Computed values

[r2SCAN+rVV10] triclinic C₁₇H₁₃BrN₄O₂S in #2: electric field gradient V_zz at S = 15.7 ×10²¹ V/m², sulfur electric field gradient (EFG) asymmetry parameter = 0.73, abs(C_Q) for S = 26.3 MHz, frequency of the uppermost S NQR line = 14.3 MHz, electric field gradient V_zz at Br = 71.8 ×10²¹ V/m², bromine electric field gradient (EFG) asymmetry parameter = 0.08
[r2SCAN] HfMo3O6 in P2/m: density = 7.59 g/cc, energy above the convex hull of competing phases = 104 meV per atom, cohesive energy of the solid = 6.33 eV/atom, DOS at E_F = 0.11 per eV per atom
[r2SCAN+rVV10] trigonal tungsten(VI) chloride (WCl₆) in #164: max. phonon frequency = 410 cm^-1, first moment of the normalized phonon density of states = 188 cm^-1, first-moment Debye temperature = 360 K, largest gap in the vibrational density of states (VDOS) = 109 cm^-1, phonon zero-point energy E_ZP = 34.9 meV per atom, mass-specific isochoric heat capacity at 298 K = 0.403 J g⁻¹ K⁻¹
[r2SCAN] tetragonal Hf₂MnRu in #123: DOS at E_F with SOC = 0.59 per eV per atom, binding energy per atom relative to free atoms (SOC included) = 5.77 eV/atom